Simulation summary

Crystal & Symmetry & Method & Modulus of rigidity [GPa] & Modulus of elasticity [GPa] & Poisson's ratio ν & Crystal density [g/cm³] & Bulk modulus [GPa] & Ranganathan–Ostoja-Starzewski anisotropy index \\
\hline
Sr6Ga2N & #225 & r²SCAN & 17.4 & 42.6 & 0.23 & 3.83 & 25.8 & 0.62 \\
CrTa3(PO4)6 & #146 & r²SCAN+U & 46.7 & 114 & 0.22 & 4.07 & 65.7 & 1.4 \\